Simulation summary

the indium lead telluride InPbTe<sub>2</sub> (space group #123) was studied in AM05, where its conventional cell volume (Z = 1) equals 127.5 Å³ and its volume per atom equals 31.87 Å³.
Cs2Li2TiO4 (space group P-1) was studied in HSE06, where its conventional cell volume equals 311.0 Å³ and its number of formula units Z equals 2.
Sc3Pt3Zn (space group Cmcm) was studied in r2SCAN, where its conventional cell volume equals 515.2 Å³ and its number of atoms in the cell equals 28.
Within r2SCAN+U+rVV10, the lithium vanadium iodide Li<sub>2</sub>VI<sub>4</sub> (space group #65) is found to have a conventional cell volume (14 atoms) of 411.0 Å³ and a volume per atom of 29.36 Å³.
Within MACE-MPA-0 (machine-learned potential), intermetallic Ta<sub>4</sub>PtAl<sub>11</sub> (space group #21) is found to have a conventional cell volume of 493.7 Å³, a number of formula units Z of 2 and a volume per atom of 15.43 Å³.
the lithium copper tantalum sulfide LiCu<sub>2</sub>TaS<sub>4</sub> (space group #111) was studied in HSE06, where its conventional cell volume (Z = 1) equals 189.4 Å³ and its volume per atom equals 23.68 Å³.
Within vdW-DF-cx, the nickel phosphide Ni<sub>3</sub>P (space group #82) is found to have a conventional cell volume (32 atoms) of 341.1 Å³ and a volume per atom of 10.66 Å³.
Ti3Co3PbSi2 (space group P-62m) was studied in optB86b-vdW, where its conventional cell volume equals 128.7 Å³ and its number of formula units Z equals 1.
Within r2SCAN, the potassium cobalt iron sulfide KCoFeS<sub>2</sub> (space group #21) is found to have a conventional cell volume of 375.2 Å³ and a number of atoms in the cell of 20.
Within r2SCAN, Sc2Ti2N3 (space group I4/mmm) is found to have a conventional cell volume of 166.5 Å³ and a number of formula units Z of 2.
Within r2SCAN, the sodium yttrium scandium oxide Na<sub>4</sub>Y<sub>3</sub>ScO<sub>8</sub> (space group #166) is found to have a conventional cell volume (hexagonal axes) of 636.0 Å³ and a number of atoms in the cell of 48.
Within r2SCAN, intermetallic TaNbW<sub>2</sub> (space group #123) is found to have a conventional cell volume of 67.18 Å³ and a number of formula units Z of 1.